According to r²SCAN, Al3Cu2HfNiTi2 (Amm2) has a volume of the conventional unit cell (Z = 2) of 268.1 Å³.

According to PET-OMat-S (machine-learned potential), Os2CrFeSb6As2 (Cm) has a volume of the unit cell of 489.4 Å³ and a number of atoms in the cell of 24.

According to r²SCAN+rVV10, AlCTi2 MAX phase has a volume of the unit cell (8 atoms) of 110.2 Å³.

At the PBE+U level, CoCrLi2O4 (Imma) shows a unit-cell volume (32 atoms) of 275.8 Å³.

According to SevenNet-0 (machine-learned potential), InTi (Imma) has a volume of the conventional unit cell (8 atoms) of 158.0 Å³ and a volume per atom of 19.75 Å³.

According to PBE+U, Li2Eu2Sn (Fdd2) has a cell volume V of 1148 Å³, a number of atoms in the cell of 40 and a volume per atom of 28.69 Å³.

According to r²SCAN, CrFe2Pt (I-4m2) has a unit-cell volume (Z = 2) of 105.9 Å³ and a volume per atom of 13.24 Å³.

According to LDA, CaGe2Mg2 (I4/mmm) has a conventional cell volume (Z = 2) of 211.0 Å³.